| formula | space group | functional | result |
|---|---|---|---|
| Ba2 Ir1 Si1 | R3m | r2SCAN+rVV10 | average Bader charge of Ba 0.80 e; average Bader charge of Ir -1.83 e; average Bader charge of Si 0.22 e |
| Ga2 Pt1 Ru1 | P4/mmm | r²SCAN | average Bader charge of Ru -0.58 e; average Bader charge of Pt -0.87 e; average Bader charge of Ga 0.72 e |